Calculated properties

FeSbO4 (I41md) | DFT (r2SCAN) | magnetic moment per atom 0.00 Bohr magnetons per atom